{"compound": "hexagonal BAs", "space_group": "#194", "method": "DFT-LDA", "conventional cell volume (4 atoms) [Å³]": 70.55}
{"compound": "monoclinic ScIn2AlN4", "space_group": "#10", "method": "DFT (PBEsol)", "conventional cell volume (8 atoms) [Å³]": 89.31}
{"compound": "tetragonal Li3BiS4", "space_group": "#121", "method": "rev-vdW-DF2", "conventional cell volume [Å³]": 362.1, "number of formula units Z": 2}
{"compound": "hexagonal BaPdO3", "space_group": "#194", "method": "HSE06 hybrid DFT", "conventional cell volume (10 atoms) [Å³]": 147.8, "volume per atom [Å³]": 14.78}
{"compound": "4H-Au", "space_group": "#194", "method": "PET-OMat-S (machine-learned potential)", "conventional cell volume (4 atoms) [Å³]": 71.84}
{"compound": "monoclinic Rb2LaYTe4", "space_group": "#10", "method": "MACE-MPA-0 (machine-learned potential)", "conventional cell volume [Å³]": 321.0, "number of atoms in the cell": 8}
{"compound": "orthorhombic Ho3Al4", "space_group": "#71", "method": "r2SCAN meta-GGA", "conventional cell volume (Z = 2) [Å³]": 313.5}
{"compound": "TiW", "space_group": "Cmmm", "method": "EAM (force field)", "conventional cell volume [Å³]": 67.16, "number of formula units Z": 2, "volume per atom [Å³]": 16.79}
{"compound": "tetragonal KNaLi2Mg2Si2S8", "space_group": "#81", "method": "r2SCAN+rVV10", "conventional cell volume [Å³]": 337.0, "number of atoms in the cell": 16, "volume per atom [Å³]": 21.06}
{"compound": "tetragonal Ag7Cu3", "space_group": "#99", "method": "PET-OMAD-S (machine-learned potential)", "conventional cell volume (10 atoms) [Å³]": 150.5, "volume per atom [Å³]": 15.05}
{"compound": "tetragonal TaCuCo2", "space_group": "#123", "method": "DFT (PBEsol)", "conventional cell volume [Å³]": 47.72, "number of atoms in the cell": 4}
{"compound": "rhombohedral Sr2Y2CP2", "space_group": "#166", "method": "r2SCAN meta-GGA", "conventional cell volume (hexagonal axes, Z = 3) [Å³]": 580.4, "volume per atom [Å³]": 27.64}
{"compound": "orthorhombic Li3AuZnAlAs3", "space_group": "#20", "method": "HSE06 hybrid DFT", "conventional cell volume (36 atoms) [Å³]": 636.8}
{"compound": "tetragonal NiCu2Al", "space_group": "#119", "method": "DFT-LDA", "conventional cell volume [Å³]": 89.43, "number of atoms in the cell": 8}
{"compound": "monoclinic SnSi3C2Ge2", "space_group": "#6", "method": "GFN1-xTB (tight binding)", "conventional cell volume [Å³]": 136.1, "number of formula units Z": 1}
{"compound": "NbN", "space_group": "Fm-3m", "method": "PW91", "conventional cell volume [Å³]": 88.58, "number of atoms in the cell": 8}
{"compound": "bcc Mo", "method": "PET-OMat-S (machine-learned potential)", "conventional cell volume (2 atoms) [Å³]": 31.58, "volume per atom [Å³]": 15.79}
{"compound": "MnCN2", "space_group": "P63/mmc", "method": "HSE06 hybrid DFT", "remark": "not the ground state", "conventional cell volume (8 atoms) [Å³]": 94.17}
{"compound": "Hg3Ga3Te2SeI3", "space_group": "P31m", "method": "rVV10", "conventional cell volume [Å³]": 398.4, "number of formula units Z": 1}
{"compound": "perovskite RbPdF3", "method": "HSE06 hybrid DFT", "conventional cell volume [Å³]": 81.05, "number of atoms in the cell": 5}
{"compound": "Sr2NaAuO4", "space_group": "P4/mmm", "method": "MS-PBEl", "conventional cell volume (Z = 1) [Å³]": 122.3, "volume per atom [Å³]": 15.28}
{"compound": "monoclinic Al3AsSeS2", "space_group": "#8", "method": "r2SCAN+rVV10", "conventional cell volume [Å³]": 290.7, "number of formula units Z": 2}
{"compound": "rhombohedral LaHf4Se8", "space_group": "#166", "method": "r2SCAN+rVV10", "conventional cell volume (hexagonal axes, Z = 3) [Å³]": 1018}
{"compound": "SiCP2", "space_group": "P21", "method": "r2SCAN meta-GGA", "conventional cell volume (Z = 4) [Å³]": 230.6}
{"compound": "CdSnO2", "space_group": "P4mm", "method": "rev-vdW-DF2", "conventional cell volume (Z = 1) [Å³]": 69.62}
{"compound": "orthorhombic PtSnTe", "space_group": "#29", "method": "r2SCAN meta-GGA", "conventional cell volume [Å³]": 280.6, "number of formula units Z": 4}
{"compound": "tetragonal Sc2NiAg", "space_group": "#123", "method": "SOGGA", "conventional cell volume (4 atoms) [Å³]": 68.77}
{"compound": "trigonal In2GaAlSb4", "space_group": "#156", "method": "HSE06 hybrid DFT", "conventional cell volume [Å³]": 256.4, "number of formula units Z": 1, "volume per atom [Å³]": 32.05}
{"compound": "HfNi2Si2", "space_group": "I4/mmm", "method": "r2SCAN meta-GGA", "conventional cell volume [Å³]": 133.1, "number of atoms in the cell": 10}
{"compound": "triclinic Li3Te2", "space_group": "#2", "method": "r2SCAN meta-GGA", "conventional cell volume (10 atoms) [Å³]": 249.3, "volume per atom [Å³]": 24.93}
{"compound": "BaAgP3", "space_group": "R-3m", "method": "DFT-LDA", "conventional cell volume (hexagonal axes, 30 atoms) [Å³]": 724.8}
{"compound": "trigonal FrAu3S2", "space_group": "#164", "method": "r2SCAN meta-GGA", "conventional cell volume [Å³]": 185.3, "number of atoms in the cell": 6}